Computed values

We ran r2SCAN+U on CaBi2O4 in No. 12 and found that its unit cell volume (Z = 4) is 490.8 Å³. When Fr2AuCl5 in P4/mmm is calculated with DFT-PBEsol, the unit cell volume (8 atoms) is 269.8 Å³. When Ti3Pd in No. 139 is calculated with PET-MAD-S 1.6 (machine-learned potential), the unit cell volume (Z = 2) is 129.8 Å³. We ran CHGNet 0.3.0 (machine-learned potential) on millerite (nickel(II) sulfide) and found that its unit cell volume (hexagonal axes) is 248.6 Å³ and its number of formula units Z is 9. We ran DFT-r2SCAN on La2Pd3AuAs4 in No. 115 and found that its unit cell volume (Z = 1) is 201.6 Å³. We ran DFT-PBEsol on ZrNiSi in P-62m and found that its unit cell volume (9 atoms) is 131.7 Å³ and its volume per atom is 14.63 Å³. We ran DFT-r2SCAN on Ni3Zn2B in No. 213 and found that its unit cell volume is 251.0 Å³ and its number of atoms in the cell is 24. We ran HISS on Y2CoIr2Pd in No. 12 (remark: not the ground state) and found that its unit cell volume is 212.5 Å³ and its number of atoms in the cell is 12. We ran r2SCAN+rVV10 on CsAgPuBr5 in No. 15 and found that its unit cell volume is 1189 Å³ and its number of formula units Z is 4. We ran r2SCAN+rVV10 on KZr5Te10 in No. 2 and found that its unit cell volume is 590.1 Å³ and its number of atoms in the cell is 16. When InTaNi2 in P4/mmm is calculated with AM05, the unit cell volume (Z = 1) is 58.84 Å³. When Rb2SnMg2Te4 in C2/m is calculated with DFT-PBEsol, the unit cell volume (Z = 2) is 631.6 Å³ and the volume per atom is 35.09 Å³. We ran PBE+D3 on CdI2-type silicon disulfide and found that its unit cell volume (3 atoms) is 55.05 Å³ and its volume per atom is 18.35 Å³. When Zn2HfO4 in Cmmm is calculated with r2SCAN+D3(BJ)-ATM, the unit cell volume is 165.0 Å³ and the number of atoms in the cell is 14. When LaHfGa2 in No. 65 is calculated with DFT-r2SCAN, the unit cell volume (8 atoms) is 176.6 Å³. When α-cristobalite silica is calculated with PET-OMat-S+D3(BJ) (machine-learned potential), the unit cell volume is 166.6 Å³ and the number of atoms in the cell is 12. When HfNbMo2 in No. 123 is calculated with PET-OMAD-S (machine-learned potential), the unit cell volume (4 atoms) is 68.03 Å³. We ran rev-vdW-DF2 on PdSe2Br6 in No. 12 and found that its unit cell volume (Z = 2) is 587.9 Å³. We ran DFT-r2SCAN on LiBa2YH4O2 in No. 139 and found that its unit cell volume is 297.4 Å³ and its number of formula units Z is 2. When orthorhombic perovskite strontium hafnate in No. 62 is calculated with rev-vdW-DF2, the unit cell volume (Z = 4) is 274.2 Å³. We ran DFT (LDA) on ordered ZnS0.5Se0.5 in No. 166 and found that its unit cell volume (hexagonal axes) is 199.2 Å³, its number of atoms in the cell is 12 and its volume per atom is 16.60 Å³. When zinc silicon nitride in No. 160 is calculated with vdW-DF, the unit cell volume (hexagonal axes) is 133.9 Å³, the number of formula units Z is 3 and the volume per atom is 11.16 Å³. When RuNi3 in No. 221 is calculated with WC, the unit cell volume (4 atoms) is 44.79 Å³. When HfTa2Zr3GaBi2 in No. 38 is calculated with MACE-MPA-0 (machine-learned potential), the unit cell volume (Z = 2) is 382.8 Å³.